Computed values

With r²SCAN, we obtain for orthorhombic Ta₃B₄ (Immm, #71) an E_form of -0.8 eV/atom.

Calculations on monoclinic K₂SrUTe₄ (P2/m, #10) with r2SCAN+rVV10 yield an E_form of -1.4 eV/atom.

Calculations on monoclinic Lu₂UO₆ (P2/c, #13) with r²SCAN yield an E_form of -3.7 eV/atom.

Calculations on C9H6Cd2Cl3N7 (P21) with r2SCAN+rVV10 yield an E_form of -0.2 eV/atom.

Calculations on Ge3As2Se6 (R-3m) with r2SCAN+rVV10 yield an E_form of -0.1 eV/atom.

With r²SCAN, we obtain for orthorhombic Rh₄Si₃As (Cmc2₁, #36) an E_form of -0.8 eV/atom.

Calculations on tetragonal TiAg₅ (P4/mmm, #123) with r²SCAN (remark: doubtful: a missing or small moment may come from starting with too little spin, or none) yield an E_form of 0.0 eV/atom.

Calculations on triclinic Ga₁₅Sn₈NbO₃₂ (P1, #1) with r²SCAN yield an E_form of -1.8 eV/atom.

With AM05, we obtain for tetragonal Pt₄Pd₆LiAg (I4/mmm, #139) (remark: doubtful: it includes the strain energy of another functional's geometry) an E_form of -0.1 eV/atom.

Calculations on orthorhombic Ba₄Ru₃O₁₀ (Cmce, #64) with BEEF-vdW yield an E_form of -2.0 eV/atom.

With HSE06, we obtain for La4PdPS2 (P2/m) an E_form of -1.8 eV/atom.

Calculations on rhombohedral K₂Co₃AcF₁₂ (R3̄, #148) with r2SCAN+U yield an E_form of -2.9 eV/atom.